AgZnAlO3 (space group P21) | r2SCAN meta-GGA | magnetic moment 0.00 μ_B/atom
Co-Pd-Pt-Ni compound Co$_{4}$Pd$_{5}$PtNi$_{2}$ (space group P1), P1 order with 25% unlike pairs | r2SCAN meta-GGA | magnetic moment 0.97 μ_B/atom
copper iron selenide CuFeSe$_{2}$ (space group P-42m) | OFR2 (remark: in its own antiferromagnetic order) | magnetic moment 0.00 μ_B/atom
GaBAs$_{2}$ (space group I-42d) | r2SCANh | magnetic moment 0.00 μ_B/atom
LiCa3OsO6 (space group R-3c) | r2SCAN meta-GGA | magnetic moment 0.00 μ_B/atom
La-Cu-Sn compound LaCu$_{5}$Sn (space group P6$_{3}$/mmc) | r2SCAN meta-GGA | magnetic moment 0.00 μ_B/atom
strontium calcium neptunium nitride Sr$_{3}$CaNp$_{2}$N$_{6}$ (space group C2/m) | r2SCAN meta-GGA | magnetic moment 0.00 μ_B/atom
C$_{19}$H$_{52}$Br (space group Pmm2) | r2SCAN+rVV10 | magnetic moment 0.00 μ_B/atom